Computed values

| Compound | Space group | System | Functional | Highest power factor normalised by the relaxation time at 300 K [×10¹⁰ W/(m K² s)] | Highest power factor normalised by the relaxation time at 600 K [×10¹⁰ W/(m K² s)] | Highest power factor normalised by the relaxation time at 900 K [×10¹⁰ W/(m K² s)] |
|---|---|---|---|---|---|---|
| zinc indium telluride | I-4, #82 | p-type carriers | HSE06+SOC | 5.9 | 18 | 33 |